First-principles data

optB86b-vdW run on InCl3 (C2/m, No. 12) finished: magnetic moment = 0.00 Bohr magnetons per atom
r²SCAN+rVV10 run on SbSeI (Pnma, No. 62) finished: maximum eigenvalue of the hole effective-mass tensor = 1.57 m₀, splitting between the top two valence bands at the VBM = 0.09 eV, closest approach in energy of the next band to the lowest conduction band in the vicinity of the CBM = 0.00 eV, smallest separation ΔE_min to the next band for near-edge hole states = 0.00 eV
a calculation of effective masses (r²SCAN on HSE06+D3's structure, without spin-orbit coupling) run on Zn2SeBr2 (I-4m2, No. 119) finished: smallest principal effective mass of holes = 0.79 m₀, maximum eigenvalue of the hole effective-mass tensor = 2.20 m₀, splitting between the top two valence bands at the VBM = 0.00 eV, closest approach in energy of the next band to the lowest conduction band in the vicinity of the CBM = 1.62 eV, smallest separation ΔE_min to the next band for near-edge hole states = 0.00 eV
an optimally tuned hybrid with spin-orbit coupling run on alpha-Rb2Te (Pnma) finished: calculated energy band gap = 3.54 eV [experiment: Rb2Te (phase not stated): band gap = 3.3 eV]
DFT (LDA) run on TaGe3 (I4/mmm, No. 139) finished: average DOS within approximately ±0.2 eV of the Fermi level = 0.687 states/eV per atom, mean Fermi speed = 5.529 10⁵ m/s
DFT-r2SCAN run on LaRuP (P4/nmm) finished: calculated energy band gap = 0.00 eV
DFT-r2SCAN run on InAlSb2 (P-4m2) finished: theoretical density = 4.98 g cm⁻³, formation energy ΔEcp relative to the most competing phases = 9 meV atom⁻¹, cohesive energy per atom = 3.02 eV per atom
DFT-PBEsol run on IrPtAg2 (P4/mmm, No. 123) finished: intraband plasma frequency ωp (E ∥ ab) = 7.409 eV, unscreened plasma frequency along c = 4.109 eV, direction-averaged ρλ = 6.357 10⁻¹⁶ Ω m², basal-plane resistivity scaling figure of merit (ρ0λ) = 4.920 10⁻¹⁶ Ω m², c-axis resistivity scaling figure of merit (ρ0λ) = 15.29 10⁻¹⁶ Ω m², νH = 0.386